compound & symmetry & system & theory & result \\
\hline
Mg3V2O8 & Cmce & at 300 K & DFT (r2SCAN) & cubic-to-harmonic force ratio in percent at classical thermal displacements 15; % of heat-carrying phonon scattering from 4ph processes 4; off-diagonal contribution to lattice thermal conductivity in percent 6 \\
CoNbO4 & C2/m & - & r2SCAN+U & a-axis CTE at 300 K 0.3 ppm/°C; α_b (300 K) 4.2 ppm/°C; axial thermal expansivity α_c at 300 K 4.5 ppm/°C \\